Calculated properties

[BLYP] RuSn2 in I4/mcm, No. 140: volume of the conventional unit cell (12 atoms) = 262.4 Å³
[r2SCAN] B2 PdBe in Pm-3m, No. 221: volume of the conventional unit cell = 22.24 Å³, number of atoms in the cell = 2
[MACE-MPA-0 (machine-learned potential)] CuInSe2 in Amm2, No. 38: volume of the conventional unit cell = 813.7 Å³, number of atoms in the cell = 32
[LDA] MgZnF4 in Cmmm, No. 65: volume of the conventional unit cell (12 atoms) = 131.7 Å³